Compound; Symmetry; Method; Result
cubic perovskite calcium metastannate; -; PBE; "unit-cell volume (5 atoms) 66.79 Å³; volume per atom 13.36 Å³"
TcOsAl2; P4/mmm; PBEsol; "volume of the conventional unit cell 219.2 Å³; number of formula units Z 4; volume per atom 13.70 Å³"
HfTa4As5; I41md; r2SCAN+rVV10; cell volume V (Z = 4) 704.8 Å³
SnTaS2; P6_3/mmc; r2SCAN+rVV10; "unit cell volume 166.0 Å³; number of atoms in the cell 8"
NbRu; P4/mmm; MACE-MPA-0 (machine-learned potential); "volume of the conventional unit cell 32.03 Å³; number of atoms in the cell 2; volume per atom 16.02 Å³"
Li2Mo3S4; P1; r2SCAN+rVV10; unit cell volume (18 atoms) 292.5 Å³
NiCu2Sn4; C2/m; SevenNet-0 (machine-learned potential); "cell volume 271.9 Å³; number of formula units Z 2"
Rb2AuBi; Cmcm; HSE06; "unit cell volume 646.3 Å³; number of atoms in the cell 16"